First-principles data

When Pd2As (palladium arsenide) in P-62m (temperature: 300) is calculated with PET-OMAD, anharmonic (SCPH), static frequency at 300 K, on a structure that the potential relaxed and DFT didn't, the static frequency of the lowest optical mode at Γ at 300 K by SCPH in a learned potential is 51 cm⁻¹.